DFT results

Within r2SCAN meta-GGA, Rh2NiCaC (P4/mmm, No. 123) is found to have an energy of formation of -0.23 eV/atom.
Within r2SCAN meta-GGA, Li15Pd4 (I-43d) is found to have an energy of formation of -0.23 eV/atom.
Within DFT-LDA, Sn2GeSi7 (Imm2, No. 44) (remark: doubtful: it includes the strain energy of another functional's geometry) is found to have an energy of formation of 0.10 eV/atom.
Nb2VCN2 (Amm2, No. 38) was studied in HSE06 hybrid DFT (remark: doubtful: it includes the strain energy of another functional's geometry), where its energy of formation equals -0.89 eV/atom.
Within DFT (PBEsol), Ag3Ni (P4/nmm, No. 129) is found to have an energy of formation of 0.08 eV/atom.
Within r²SCAN+rVV10, AuSrBaN (Cmcm, No. 63) is found to have an energy of formation of -0.76 eV/atom.
Within DFT (PBEsol), Pd3PtAs8 (R-3) is found to have an energy of formation of -0.41 eV/atom.
AgAlS2O8 (C2/m, No. 12) was studied in r²SCAN+rVV10, where its energy of formation equals -1.75 eV/atom.
Within r2SCAN meta-GGA, Fe3Lu2O7 (P63/mmc, No. 194) is found to have an energy of formation of -2.52 eV/atom.
Within r2SCAN meta-GGA, Ce2Ni7-type Ni7La2 is found to have an energy of formation of -0.26 eV/atom. Experiment gives Ni7La2 (P63/mmc) a formation enthalpy of -216 kJ/mol.
Within r2SCAN meta-GGA, Ag2BaO2 (I41/amd, No. 141) is found to have an energy of formation of -1.28 eV/atom.
Within r2SCAN meta-GGA, Eu2Co2GeC (Immm) is found to have an energy of formation of -0.31 eV/atom.